Calculated properties

Cu2SiTe3 (Imm2) was studied in DFT (PBEsol), where its unit cell volume (12 atoms) equals 304.8 Å³.